Computed values

r²SCAN gives IrZnBa$_2$O$_6$ in Fm$\bar{3}$m, no. 225 a conventional cell volume of 530.0 Å³ and a number of atoms in the cell of 40.